Calculated properties

crystal & space group & functional & p-type pinning level E$_{pin}$ − E$_{VBM}$ [eV] & n-type dopability limit below the conduction-band minimum (CBM) [eV] \\
\hline
Cs$_6$PtGa$_4$S$_{10}$ & P$\bar{1}$ & the study of doping limits (r2SCAN, against HSE06's band edges) & 0.15 & 1.49 \\